DFT results

## Cs3Ti2Br9 (space group Cmc21, #36)
r2SCAN+U+rVV10 results
Curie Weiss temperature: 6.5 K

## KMgMoCl6 (space group P-31c)
r2SCAN+U+rVV10 results
Curie Weiss temperature: -1.5 K

## Rb3Nb2Br9 (space group P63/mmc)
r2SCAN+rVV10 results
Curie Weiss temperature: 618 K

## LiRuF6 (space group R-3)
r2SCAN results
Curie Weiss temperature: -18 K